Calculated properties

## nickel chromite in No. 46
r²SCAN+U results
Cr–O nearest-neighbor distance: 1.97 Å
Ni–O nearest-neighbor distance: 1.97 Å

## chromium titanium sulfide CrTi$_2$S$_4$ in No. 12
r2SCAN results
Ti–S nearest-neighbor distance: 2.42 Å
Cr–S nearest-neighbor distance: 2.43 Å

## Ca3Mg5S8 in R-3m
r2SCAN results
mass density: 2.65 g cm⁻³
ΔE vs. competing phases: 36 meV atom⁻¹
cohesive energy: 4.33 eV/atom

## tetragonal lead titanate
r2SCAN results
frequency of the strongest IR mode: 249 cm^-1
intensity of the strongest IR band: 3526 km/mol
total infrared absorption intensity: 7324 km/mol
maximum polar-mode LO frequency ω$_{LO}$: 860 cm^-1

## Cu5AgAu2 in Pbam
r2SCAN results
unscreened Drude plasma energy: 7.53 eV
lowest of the three principal unscreened plasma energies: 7.39 eV
plasmonic figure of merit −ε′/ε″ at 633 nm: 1.4
α$_s$ (opaque sample): 21 %
visible transmittance T$_{vis}$ at a film thickness of 10 nm: 42 %
energy width ΔE of the hyperbolic window: 0.00 eV

## IrSbS$_4$ in No. 12
r²SCAN+rVV10 results
root-mean-square displacement of sulfur atoms along a at 298 K: 0.090 Å
S rms displacement from equilibrium along b, ⟨u_b²⟩^(1/2), at 298 K: 0.076 Å
square root of the c-axis mean-square displacement (MSD) of S at 298 K: 0.079 Å

## strontium lead selenide SrPb$_3$Se$_4$ in No. 139
r²SCAN+rVV10 results
strontium electric field gradient (V$_{zz}$): 0.91 ×10²¹ V/m²
strontium electric field gradient (EFG) asymmetry parameter: 0.00
size of the Sr NMR quadrupolar coupling C$_Q$: 6.69 MHz
Sr NQR frequency ν$_{NQR}$ (highest line): 1.11 MHz

## m-hafnium oxide, Sr$_{Hf}$-Ti$_{Hf}$ pair
HSE06 results
remark: the host may rearrange around Sr_Hf–Ti_Hf(0)
total spin moment for q = 0: 0 μ_B

## Li(H2Se)(SeH) in C2/m
r²SCAN+rVV10 results
calculated E$_{gap}$: 3.59 eV

## P$\bar{4}$m2 HgCdTe$_2$ (001) [zincblende (100)] covered by P4/mbm V$_3$B$_2$ (100)
r²SCAN+rVV10 results
remark: this method failed a lab check: work of separation
work of separation: 2.10 J/m2

## Hf-Fe-Ru compound Hf$_6$FeRu$_5$ in No. 71
r2SCAN results
E$_f$: -0.73 eV/atom

## Nb$_4$GaC$_2$S in No. 187
r2SCAN results
bulk modulus B: 192 GPa

## hafnium molybdenum silicide HfMoSi$_4$ in No. 123
PBEsol results
density of states N(E) averaged over approximately E$_F$ ± 0.2 eV: 0.274 states/eV per atom

## (H3O)I in R3m
r²SCAN+rVV10 results
mass density: 3.03 g cm⁻³
ΔE vs. competing phases: -17 meV atom⁻¹
cohesive energy: 2.96 eV/atom

## calcium nickel antimonide CaNi$_4$Sb$_2$ in No. 136, (1 0 0)-oriented surface, 3.8 Å thin film
LDA results
remark: doubtful: it includes the strain energy of another functional's geometry
γ$_{surf}$: 1.51 J/m2

## zinc ruthenium oxide ZnRuO$_4$ in No. 13
r2SCAN results
remark: without scattering by spins
BTE-calculated LTC along the a axis at 300 K using r2SCAN: 4.30 W/mK
κ$_{lat}$,b (300 K, BTE, r2SCAN): 3.52 W/mK
lattice thermal conductivity along the c axis at 300 K (BTE, r2SCAN): 7.51 W/mK
κ$_L$ (avg., isotopically pure, 300 K, r2SCAN-BTE): 5.17 W/mK
lattice thermal conductivity along the most conductive direction at 300 K (BTE, r2SCAN): 7.53 W/mK

## C2/m Al$_2$O$_3$ (100) covered by Fm$\bar{3}$m Pd (100), coincidence cell 2
r²SCAN+rVV10 results
remark: this method failed a lab check: work of separation
work of separation: 0.886 J/m2

## Hf-Zr-In compound HfZr$_4$In in No. 65
PBEsol results
E$_f$: -0.15 eV/atom

## C$_9$H$_{12}$F$_9$OP in No. 161
r²SCAN+rVV10 results
E$_f$: -0.92 eV/atom

## Pd9Ga2Sn in P4/mmm
r2SCAN results
DOS at E$_F$ with SOC: 0.76 per eV per atom

## copper osmium oxide CuOs$_2$O$_6$ in No. 71
r²SCAN+U results
mass density: 8.96 g cm⁻³
ΔE vs. competing phases: 23 meV atom⁻¹

## Ag5Al3 in C2/m, (100) surface
r2SCAN results
γ$_{surf}$: 0.89 J/m2

## lanthanum nickel gallium germanide La$_4$Ni$_2$GaGe$_4$ in No. 12
r2SCAN results
germanium 4p density of states at the Fermi energy per eV per germanium atom: 0.28

## lead nickelate in No. 227, double counting: following, bands: r2scan, kelvin: 600
r²SCAN+DMFT at 600 K results
spectral weight on magnetic ions normalised to the total at the poorer edge of the DMFT energy gap, assigned 0 if there is no gap or a broad band sets it: 0.00 %

## magnesium lutetium germanide MgLu$_2$Ge$_2$ in No. 127
HSE06 results
density of states N(E) averaged over approximately E$_F$ ± 0.4 eV: 0.207 states/eV per atom

## SrAg5 in P6/mmm, neutral Ag vacancy, site 2c at 1/3 2/3 0, Ag-rich
r2SCAN results
ΔE$_f$ without atomic relaxation: 0.75 eV
change in total magnetic moment: 0.0 μ_B

## ordered Mg$_{0.25}$Zn$_{1.75}$SO in No. 8
r2SCAN results
average high-frequency dielectric constant: 4.882
polarization-averaged long-wavelength refractive index: 2.209

## I4$_1$/a CaMoO$_4$ (001) covered by Pm$\bar{3}$m LaAlO$_3$ (100)
r²SCAN+rVV10 results
work of separation: 1.54 J/m2
shortest interatomic distance across the interface: 1.95 Å
interfacial dipole: -0.354 eV

## Li-Pm-Tl-Sn compound Li$_3$Pm$_2$TlSn in No. 160, (10$\bar{1}$4)-oriented surface
r2SCAN results
γ$_{surf}$: 0.83 J/m2

## vanadium dihydride in No. 139
r2SCAN results
remark: The state that began with all its spins parallel has lost its moments, and lies 139 meV per spin above this order in r2SCAN, which is far more than parallel spins do in the model. So its spins don't follow the model, and none of these values can be relied on
antiferromagnetic-to-paramagnetic transition temperature: 937 K
T$_{MF}$: 1110 K
magnon band width: 501 meV

## potassium palladium protactinium selenide KPdPaSe$_3$ in No. 63
r²SCAN+rVV10 results
E$_f$: -1.41 eV/atom

## lanthanum manganese aluminum oxide LaMnAlO$_4$ in No. 107
r²SCAN+U results
mass density: 5.75 g cm⁻³
ΔE vs. competing phases: 165 meV atom⁻¹